We ran DFT-r2SCAN on the Sr-La-Rh compound SrLa3Rh8 [R3m] and found that its absorptive part of the interband relative permittivity at 0.5 eV is 49, its absorptive part of the interband relative permittivity at 0.75 eV is 57, its absorptive part of the interband relative permittivity at 1 eV is 58, its absorptive part of the interband relative permittivity at 1.25 eV is 45, its absorptive part of the interband relative permittivity at 1.5 eV is 43 and its absorptive part of the interband relative permittivity at 2 eV is 21.
When BiSnSe3 [P21/m] is calculated with r2SCAN+rVV10, the absorptive part of the interband relative permittivity at 3 eV is 18 and the absorptive part of the interband relative permittivity at 5 eV is 8.4.